DFT results

When Ru4IrCoSi2 [P-4m2] is calculated with SevenNet-l3i5 (machine-learned potential) (remark: doubtful: it relaxed to a cell whose proportions differ from the given one's by over 8%), the volume of the conventional unit cell is 105.2 Å³ and the number of atoms in the cell is 8. When HfCoVSi2 [I-4m2] is calculated with GGA-PBEsol, the volume of the conventional unit cell (10 atoms) is 141.3 Å³.